At the PBE level, AuCuFe2Sb2 (P-4m2) shows a unit-cell volume (6 atoms) of 102.6 Å³.
At the r2SCAN level, triclinic BeMgNaScSe5Zn (P1, triclinic) shows a cell volume V (40 atoms) of 856.0 Å³.
According to SevenNet-l3i5 (machine-learned potential), orthorhombic Co2FeHf2 (Immm, orthorhombic) has a unit cell volume of 151.7 Å³ and a number of atoms in the cell of 10.
At the PBEsol level, LaScPt2Ge2 (C2/m) shows a cell volume of 232.3 Å³ and a number of formula units Z of 2.
At the PET-OMat-S (machine-learned potential) level, tetragonal LuNi2Sb2Y (P-4m2, tetragonal) shows a unit-cell volume of 125.4 Å³, a number of formula units Z of 1 and a volume per atom of 20.91 Å³.
According to PBE, orthorhombic HfSi2Ti (Pmmm, orthorhombic) has a volume of the unit cell (4 atoms) of 64.37 Å³.
At the PET-OMAD-S (machine-learned potential) level, hexagonal GeO4Si (P63mc, hexagonal) shows a unit cell volume (12 atoms) of 227.0 Å³.
According to r2SCAN, tetragonal AlLaMgPd2 (P4/nmm, tetragonal) has a cell volume (10 atoms) of 207.3 Å³ and a volume per atom of 20.73 Å³.
At the PET-OMat-S (machine-learned potential) level, orthorhombic Cu5FeZr6 (Immm, orthorhombic) shows a unit cell volume of 411.1 Å³ and a number of formula units Z of 2.
At the PBE+D3(BJ) level, rhombohedral Bi2Te3 (R-3m, rhombohedral) shows a conventional cell volume (hexagonal axes) of 504.6 Å³ and a number of atoms in the cell of 15.
According to PBE0, zinc-blende BP (F-43m) has a cell volume V of 92.19 Å³, a number of atoms in the cell of 8 and a volume per atom of 11.52 Å³.
According to r2SCAN, hexagonal LiS4Ta2 (P-6m2, hexagonal) has a volume of the unit cell (Z = 2) of 247.7 Å³.